Computed values

CaSrNCl in R3m by r²SCAN+rVV10 → density 3.57 g/cm³, energy above competing phases 17 meV/atom, cohesive energy 4.37 eV/atom
Ta3NaN5 in Cmcm by DFT (r2SCAN) → density 9.98 g/cm³, energy above competing phases 42 meV/atom, cohesive energy 6.60 eV/atom, states at Fermi level 0.26 per eV per atom
WNb5 in P4/mmm by DFT (r2SCAN) → density 10.21 g/cm³, mean distance to the nearest neighbour 2.820 Å, lattice constant a 3.267 Å, lattice constant c 9.879 Å, mean distance from the W site to its 8 nearest neighbours 2.802 Å
Tl6SeS2 in P31m by r²SCAN+rVV10 → density 8.58 g/cm³, energy above competing phases -3 meV/atom, cohesive energy 2.98 eV/atom
IrCd3O6 in R3 by DFT (r2SCAN) → density 8.16 g/cm³, energy above competing phases 36 meV/atom, cohesive energy 3.78 eV/atom
Ni5Yb in P6/mmm by DFT (r2SCAN) → density 9.83 g/cm³ [experiment: density 9.65 g/cm³ (CaCu5 type, X-ray density from lattice constants)]
InCu2Ta in Fm-3m, under biaxial strain of +2% in the (110) plane by DFT (r2SCAN) → density 11.28 g/cm³, mean distance to the nearest neighbour 2.688 Å, shortest distance from Cu to its first shell of neighbours 2.687 Å, longest distance from Cu to its first shell of neighbours 2.763 Å, strain normal to the (110) plane -1.934 %
hexagonal cadmium telluride by DFT (r2SCAN) → density 5.65 g/cm³, energy above competing phases -331 meV/atom, cohesive energy 2.24 eV/atom [experiment: density 5.9 g/cm³ (wurtzite, 300 K); CdTe (F-43m): cohesive energy 2.06 eV per atom (heats of formation)]
GeMoO5 in Ima2 by DFT (r2SCAN) → density 4.17 g/cm³, cohesive energy 5.29 eV/atom
SnN2O6 in P2_1 by r²SCAN+rVV10 → density 3.56 g/cm³, energy above competing phases 54 meV/atom, cohesive energy 4.10 eV/atom
amorphous silicon aluminum oxynitride (Al/(Si+Al) = 0.31, N/(N+O) = 0.07) by r²SCAN+rVV10 (remark: a learned potential made the glass) → density 2.492 g/cm³, Young's modulus 101.203 GPa, mean coordination of the cations 4.056, mean bond length 1.679 Å, formation energy -2.845 eV/atom
Ni4TiGe5 in P4/mmm by DFT-PBEsol → density 8.182 g/cm³, mean distance to the nearest neighbour 2.533 Å, lattice constant a 2.894 Å, lattice constant c 15.64 Å, mean distance from the Ge site to its first shell of neighbours 2.535 Å
amorphous Zn72Ge28 oxide by r²SCAN+rVV10 (remark: a learned potential made the glass) → density 5.12 g/cm³
Pd4NbZr5 in P4/mmm by DFT (r2SCAN) → density 8.55 g/cm³
Mg2SiO4 in Fd-3m by DFT (r2SCAN) → density 3.58 g/cm³, energy above competing phases 53 meV/atom, cohesive energy 5.80 eV/atom [experiment: density 3.563 g/cm³ (ringwoodite, anhydrous)]
GaV3CN in P-3m1 by DFT (r2SCAN) → density 6.32 g/cm³
Co2In2Si3 in R-3m by DFT (r2SCAN) → density 6.32 g/cm³, cohesive energy 4.30 eV/atom, states at Fermi level 0.36 per eV per atom
ScMnYS4 in Imma by DFT (r2SCAN) → density 3.30 g/cm³, energy above competing phases 20 meV/atom, cohesive energy 5.26 eV/atom
L12 Co3Ti in Pm-3m by DFT (r2SCAN) → density 8.09 g/cm³, cohesive energy 4.85 eV/atom, states at Fermi level 0.84 per eV per atom
In2GaS4 in Fd-3m by DFT (r2SCAN) → density 4.57 g/cm³, cohesive energy 3.45 eV/atom, states at Fermi level 0.256 per eV per atom
MoTa4HfSi4 in P4/m by DFT (r2SCAN) → density 11.74 g/cm³, mean distance to the nearest neighbour 2.536 Å, lattice constant a 6.705 Å, lattice constant c 3.496 Å, mean distance from the Ta site to its 6 nearest neighbours 2.644 Å
Fe2Bi2O5 in Ima2 by r²SCAN+U+rVV10 → density 7.75 g/cm³
Ni6Ca2SiC in R-3m by DFT (r2SCAN) → density 5.77 g/cm³, energy above competing phases 18 meV/atom, cohesive energy 4.74 eV/atom, states at Fermi level 0.41 per eV per atom
Mg5Si3 in I4/mcm by DFT-PBEsol → density 2.23 g/cm³, energy above competing phases 67 meV/atom, states at Fermi level 0.39 per eV per atom
B2 lanthanum arsenide by r²SCAN+rVV10 (remark: elastically unstable) → density 6.87 g/cm³
a-Se0.68P0.12Ge0.11As0.09 by r²SCAN+rVV10 (remark: a learned potential made the glass) → density 4.06 g/cm³
MnPtRhTa in I-4m2 by DFT-PBEsol → density 15.43 g/cm³, mean distance to the nearest neighbour 2.725 Å, lattice constant a 3.870 Å, lattice constant c 7.674 Å, mean distance from the Pt site to its 12 nearest neighbours 2.729 Å
Mn2MgSrO3Te in I4mm by DFT (r2SCAN) → density 5.10 g/cm³, cohesive energy 4.67 eV/atom
Y3MoO7 in C2221 by r²SCAN+U → density 5.48 g/cm³
MnTh2YC3 in P4/mmm by DFT (r2SCAN) → density 8.41 g/cm³, energy above competing phases 49 meV/atom, cohesive energy 6.39 eV/atom, states at Fermi level 0.42 per eV per atom
SnGeO in Ama2 by r²SCAN+rVV10 → density 6.06 g/cm³, energy above competing phases 86 meV/atom, cohesive energy 4.35 eV/atom, states at Fermi level 0.03 per eV per atom
TiFeAs2 in P-3m1 by DFT (r2SCAN) → density 6.35 g/cm³, energy above competing phases 13 meV/atom, cohesive energy 4.34 eV/atom, states at Fermi level 0.48 per eV per atom